RaSnWO6 in Pnma by PET-MAD, harmonic, at constant volume, on a structure that the potential relaxed and DFT didn't -> harmonic vibrational heat capacity at T = 298 K using a machine-learning force field (MLFF) 174.6 J/(mol K)
D03 YMg3 by PBEsol -> softest optical mode frequency at q = 0 (negative if unstable) 175.2 1/cm, mean linear expansion coefficient α at room temperature 17.90 10⁻⁶/K, Grüneisen constant γ at room temperature 1.387, isobaric heat capacity Cp at room temperature 97.20 J/(mol K), entropy at 298.15 K 132.84 J/(mol K)
MnMgP2O7 in C2 by r2SCAN+U -> phonon contribution to the entropy (T = 100 K) 41 J/(mol K), phonon contribution to the entropy (T = 200 K) 112 J/(mol K), phonon contribution to the entropy (T = 298 K) 175 J/(mol K), phonon contribution to the entropy (T = 600 K) 322 J/(mol K), phonon contribution to the entropy (T = 1000 K) 449 J/(mol K)
HgCu2SiTe3Se in Cm by r2SCAN+rVV10 -> heat capacity Cv at 50 K 85.6 J/(mol K), heat capacity Cv at 100 K 142.4 J/(mol K), heat capacity Cv at 200 K 178.4 J/(mol K), heat capacity Cv at 298 K 189.6 J/(mol K), heat capacity Cv at 600 K 196.8 J/(mol K), heat capacity Cv at 1000 K 198.4 J/(mol K)
Zr2TiNb in P4/mmm by r2SCAN -> E_hull 98 meV/atom, cohesive energy per atom 5.53 eV atom⁻¹, N(EF) 1.34 per eV per atom, γ_band 12.64 mJ/(mol K²), ρ_calc 6.44 g/cc
barium calcium telluride Ba2CaTe3 in P-3m1 by r2SCAN -> entropy at 298.15 K 282.90 J/(mol K)
Ra2NiSb2 in C2/m by r2SCAN+rVV10 -> E_hull 110 meV/atom, cohesive energy per atom 3.55 eV atom⁻¹, N(EF) 0.66 per eV per atom, γ_band 7.85 mJ/(mol K²), ρ_calc 7.30 g/cc, formation energy E_f calculated with spin–orbit coupling (SOC) -0.787 eV atom⁻¹
YHf2Co3 in P4/mmm by r2SCAN -> E_hull 0.0 meV/atom, cohesive energy per atom 5.49 eV atom⁻¹, N(EF) 0.32 per eV per atom, γ_band 4.56 mJ/(mol K²), ρ_calc 10.18 g/cc, formation energy E_f calculated with spin–orbit coupling (SOC) -0.324 eV atom⁻¹
Nb-Rh-Ir compound Nb2RhIr9 in P4/mmm by r2SCAN -> E_hull 42 meV/atom, cohesive energy per atom 7.29 eV atom⁻¹, N(EF) 0.73 per eV per atom, γ_band 20.6 mJ/(mol K²), ρ_calc 19.13 g/cc, formation energy E_f calculated with spin–orbit coupling (SOC) -0.423 eV atom⁻¹
strontium lanthanum cobalt oxide SrLa2Co3O9 in P-1 by r2SCAN+U -> E_hull 21 meV/atom, N(EF) 0.07 per eV per atom, γ_band 2.6 mJ/(mol K²), ρ_calc 6.75 g/cc
barium lanthanum rhodium antimonide Ba2LaRh4Sb3 in P-4m2 by r2SCAN -> E_hull 54 meV/atom, cohesive energy per atom 4.59 eV atom⁻¹, N(EF) 0.56 per eV per atom, γ_band 13.1 mJ/(mol K²), ρ_calc 8.19 g/cc, formation energy E_f calculated with spin–orbit coupling (SOC) -0.844 eV atom⁻¹
rubidium zinc fluoride Rb2Zn2F7 in Cmmm by r2SCAN -> E_hull 68 meV/atom, cohesive energy per atom 3.47 eV atom⁻¹, N(EF) 0.11 per eV per atom, γ_band 2.9 mJ/(mol K²), ρ_calc 4.04 g/cc
ZnAl2S4 in I-4 by r2SCAN -> heat capacity Cv at 50 K 29.4 J/(mol K), heat capacity Cv at 100 K 72.8 J/(mol K), heat capacity Cv at 200 K 126.0 J/(mol K), heat capacity Cv at 298 K 148.4 J/(mol K), heat capacity Cv at 600 K 167.3 J/(mol K), heat capacity Cv at 1000 K 172.2 J/(mol K)
calcium lead zirconium oxide Ca5Pb3Zr8O24 in Pmc2_1, element: Pb by a learned potential, harmonic, at constant volume, without any electrons' part, on a structure that the potential relaxed and DFT didn't -> harmonic vibrational heat capacity at T = 298 K using a machine-learning force field (MLFF) 804 J/(mol K)
La-In-Sn compound La2In5Sn in Pbam by r2SCAN -> E_hull 1 meV/atom, cohesive energy per atom 3.49 eV atom⁻¹, N(EF) 0.39 per eV per atom, γ_band 7.28 mJ/(mol K²), ρ_calc 7.40 g/cc, formation energy E_f calculated with spin–orbit coupling (SOC) -0.603 eV atom⁻¹
Co2YSiB in I4mm by r2SCAN -> E_hull 72 meV/atom, cohesive energy per atom 5.46 eV atom⁻¹, N(EF) 0.40 per eV per atom, γ_band 4.70 mJ/(mol K²), ρ_calc 6.34 g/cc